Simulation summary

[SCAN+rVV10] Cr2 Mn1 Mo1 (R-3m) (remark: doubtful): net moment = 0.15 μB per atom
[r²SCAN + spin-orbit coupling] As2P (C2/m), holes (remark: The undoped crystal's own electrons and holes change the coefficient by 10 μV/K or more up to 10¹⁸ per cm³ at 900 K, and the second set's often at heavier doping and lower temperature too. Those values hang on the gap, and on giving electrons and holes the same relaxation time. r2SCAN usually makes a gap too narrow. HSE06 gives these bands a gap of 1.47 eV): highest power factor over relaxation time (300 K) = 13 ×10¹⁰ W/(m K² s), highest power factor over relaxation time (600 K) = 31 ×10¹⁰ W/(m K² s), highest power factor over relaxation time (900 K) = 47 ×10¹⁰ W/(m K² s)
[r²SCAN] Zr2Pd3Cu (P4mm), (110) surface, ending in Zr2Pd3Cu over Zr2Pd3Cu: tensile surface stress averaged over directions = 1.7 N/m
[r²SCAN+rVV10] Cs3Y3NpSe8 (R-3m): field gradient Vzz (Cs) = -13.0 ×10²¹ V/m², field gradient's asymmetry (Cs) = 0.51, quadrupole coupling size (Cs) = 1.08 MHz, highest NQR line (Cs) = 0.225 MHz, field gradient Vzz (Y) = 1.55 ×10²¹ V/m², field gradient's asymmetry (Y) = 0.11
[r²SCAN+rVV10] Fm-3m Rh (110)/P4_2/mnm MoO2 (101), coincidence cell 3: work of separation = 3.18 J/m², shortest distance across = 1.96 Å
[r²SCAN+rVV10] SnSbSe (R-3m): distance to the next valence band = 0.89 eV
[r²SCAN] As2 Ni7 Sb2 V1 (I4/mmm): electrons per atom (filled shells, Sb 5p) = 3.3, band centre from the Fermi level (filled shells, Sb 5p) = -3.85 eV, electrons per atom (filled shells, As 4s) = 1.7, band centre from the Fermi level (filled shells, As 4s) = -11.64 eV, electrons per atom (filled shells, As 4p) = 3.7, band centre from the Fermi level (filled shells, As 4p) = -3.99 eV
[r²SCAN] Cu2 In2 Pd1 Pt1 Zr2 (P-4m2): calculated band gap = 0.00 eV
[r²SCAN+rVV10] Al2 La1 Lu1 O6 (Imm2): mean electron mass = 0.81 electron masses
[r²SCAN] Ni15ZnAl4 (P4/mmm): energy of formation = -0.36 eV per atom
[PET-MAD-S 1.6 (machine-learned potential)] Cs2 F5 Hg1 (P4/mmm): lowest optical phonon at the zone centre (negative if imaginary) = 42.46 cm⁻¹
[r²SCAN] perovskite Sc3AlN: shear modulus = 94 GPa, Young's modulus = 222 GPa [lab value: Young's modulus = 249 GPa (cubic)]
[r²SCAN+rVV10] In2 Na2 S6 Si1 (Cc): bulk modulus = 26 GPa
[r²SCAN] In1 Pd6 V1(101) (P4/mmm), terminated by half a plane of Pd over Pd and VPd: work function = 4.42 eV
[r²SCAN] Pt7 Sb4 Sm3 (C2/m): nearest neighbours (Pt–Sb) = 2.58 Å, nearest neighbours (Pt–Pt) = 2.81 Å, nearest neighbours (Sm–Pt) = 2.92 Å
[r²SCAN+U] Ca3 Co2 O6 (C2/c): elastic constant (C44) = 65.9 GPa, elastic constant (C55) = 107 GPa, elastic constant (C66) = 53.4 GPa, elastic constant (C15) = 33.3 GPa, elastic constant (C25) = -11.8 GPa, elastic constant (C35) = 8.0 GPa
[r²SCAN] YFe2Ge2 (I4/mmm): quadrupole coupling size (Ge) = 31.2 MHz, highest NQR line (Ge) = 5.20 MHz
[GFN1-xTB (tight binding)] As4 In5 Sb1 (R3m), +1.5% strain applied along the [11-20] axis: energy relative to the unstrained cell = 0.394 meV/atom, uniaxial stress, positive in tension = 0.415 GPa
[PET-OMat-S (machine-learned potential)] B3 Mo1 (R-3m): lowest optical phonon at the zone centre (negative if imaginary) = 242.3 cm⁻¹
[PBEsol+D3] Ga2 S3 (I4_1md), Al_Ga defect, 1 in every 16 substituted (remark: doubtful: it includes the strain energy of another functional's geometry): substitution energy = -0.89 eV
[PET-OMat-S (machine-learned potential)] Mn1 Ni1 Sn4 (P4/mmm) (remark: not the ground state): bulk modulus = 47 GPa
[r²SCAN shifted to the HSE06 gap] K2CuSi4O10 (P21/m): onset of direct absorption at 1 per μm = 4.65 eV, calculated onset above band gap = 0.01 eV, onset of direct absorption at 10 per μm = 6.06 eV, direct absorption at 589 nm = 0.00 per μm, efficiency of an ideal solar cell 0.5 μm thick by direct absorption = 0.0 %
[PBE0@PBE] Hf1 S1 Se1, sheet, parallel bilayer, Se-on-S stacking: calculated smallest direct gap = 3.264 eV
[r²SCAN+rVV10] I4/mmm In (001)/Fm-3m Co (100), coincidence cell 2: work of separation = 2.29 J/m², shortest distance across = 2.58 Å, contact potential = -0.427 eV
[r²SCAN] MgSe2O5 (Pbcn): isochoric specific heat at 298 K = 0.573 J/(g K)
[PET-OMat-S+D3(BJ) (machine-learned potential)] Li1 Nb1 Rh1 Tl1 (F-43m): energy of formation = -0.20 eV per atom
[r²SCAN+rVV10] Ba1 Pt1 Sb1 (P6_3/mmc): resistivity times mean free path along worst axis = 96.2 ×10⁻¹⁶ Ω m²
[r²SCAN+rVV10] S2 Se1 Tl1 U1 (Pmmn): electrons per atom (filled shells, Tl 6s) = 1.9, band centre from the valence band top (filled shells, Tl 6s) = -4.09 eV, electrons per atom (filled shells, Tl 6p) = 1.0, electrons per atom (filled shells, U 6d) = 2.6, electrons per atom (filled shells, U 5f) = 2.8, band centre from the valence band top (filled shells, U 5f) = -1.21 eV
[r²SCAN] Hg1 Np1 O6 Sr2 (C2/m): energy above hull = 62 meV/atom, cohesive energy = 5.19 eV/atom, density = 7.59 g/cm³, formation energy with spin-orbit coupling = -2.672 eV/atom
[r²SCAN] Mg4Rh2Ag3 (P-3m1): mean Bader basin volume (Mg) = 5.7 Å³, mean Bader basin volume (Rh) = 27.0 Å³, mean Bader basin volume (Ag) = 23.2 Å³
[r²SCAN] C1 P3 Se3 Y8 (R-3m): nearest neighbours (Y–C) = 2.57 Å, nearest neighbours (Y–P) = 2.75 Å, nearest neighbours (Y–Se) = 2.90 Å
[mBJ] Ag2 Cu1 Sc3 Se6 (P-31m): hole mass (harmonic mean over directions) = 0.413 m_e